First-principles data

Crystal, Space group, Case, Theory, Interlayer binding energy (HSE06+MBD-FI) [meV/Å²]
MgRh2Te4, C2/m, "scheme: MBD-FI, parts: layers", "HSE06+MBD-FI (on r2SCAN's structures, with its gain from restacking)", 27.5